Calculated properties

Compound  Space group  Case  Method  Result
Sc2AlF9  P-3m1  -  DFT-r2SCAN  static dielectric constant ε0 6.4
Cu2NiI4  I-42m  -  PBEsol+DMFT  largest lasting magnetic moment of any d shell in the paramagnetic regime 0.761 μ_B; max. instantaneous d moment 1.030 μ_B; effective mass enhancement 1.492
Au5SbS4  P-1  -  PET-MAD-S 1.6 (machine-learned potential)  E_form -0.05 eV per atom
Hf4GaSi3  Pmm2  -  DFT-r2SCAN  volume per atom 17.2 Å^3/atom
V4NiPt5  P4/mmm  -  DFT-r2SCAN  relative change in magnetic moment per unit volumetric strain, (dM/M)/(dV/V) 5.97; inverse volume compressibility 223 GPa
beta-BaZrP2O8  -  -  r²SCAN+D3(BJ)  min. optical phonon freq. at Γ (imag. as negative) -70.85 cm-1; direction-averaged optical dielectric constant 2.941; direction-averaged n(0) 1.715; signed birefringence (nε − nω) -0.002
β′-As2Te3  -  -  r²SCAN+rVV10  C46 -8.4 GPa
Mo(PO4)F  C2/m  -  r²SCAN+U  Vzz(Mo) 10.7 ×10²¹ V/m²; Mo-site field-gradient asymmetry parameter 0.69; Mo quadrupolar coupling constant CQ (absolute value) 5.67 MHz; highest-frequency Mo NQR line 1.58 MHz; Vzz(P) 1.84 ×10²¹ V/m²; P-site field-gradient asymmetry parameter 0.32
CdTiAl2  P4/mmm  -  MACE-MPA-0 (machine-learned potential)  E_form -0.22 eV per atom
TaCoRuIr  Pmmm  Ru-99 Moessbauer spectrometry  DFT-r2SCAN  Ru Mössbauer shift δ (w.r.t. Ru metal) -0.04 mm/s; nuclear quadrupole coupling constant of ruthenium 0.28 mm/s; Vzz(Ru) 3.56 ×10²¹ V/m²; Ru-site field-gradient asymmetry parameter 0.24
Ra2AsBr  R-3m  -  r²SCAN+rVV10  effective mass of electrons in the (001) plane 0.46 m_0; electron effective mass along the c axis 0.45 m_0
PbSi5  Fmm2  -1% uniaxial strain along [100]  DFT-r2SCAN  theoretical energy gap 0.00 eV